Computed values

When Cu₂ZnSiS₂Te₂ (C2) is calculated with r2SCAN+SOC, the unit cell volume (Z = 2) is 350.3 Å³ and the volume per atom is 21.89 Å³. We ran r2SCAN+rVV10 on AuAlAt4 (I-4) and found that its conventional cell volume is 482.5 Å³, its number of formula units Z is 2 and its volume per atom is 40.21 Å³. When Cd₅HgS₅Te (P3m1) is calculated with DFT-HSE06, the cell volume V is 325.4 Å³ and the number of atoms in the cell is 12. When AgAlSe₂ (R3̄m) is calculated with rMS-RPBEl, the cell volume (hexagonal axes, 12 atoms) is 243.3 Å³. When YGeAsO₆ (P312) is calculated with DFT-r2SCAN, the cell volume V (Z = 1) is 101.3 Å³. When LaSn2NbO6 (R-3) is calculated with DFT-r2SCAN, the unit-cell volume (hexagonal axes) is 459.3 Å³ and the number of formula units Z is 3. We ran r2SCAN+U on Al₂Ti₃O₅ (C2/m) and found that its unit-cell volume (Z = 2) is 214.4 Å³ and its volume per atom is 10.72 Å³. We ran MACE-MPA-0+D3(BJ) (machine-learned potential) on YAlO₃ (C2/m) and found that its cell volume (20 atoms) is 234.7 Å³ and its volume per atom is 11.73 Å³.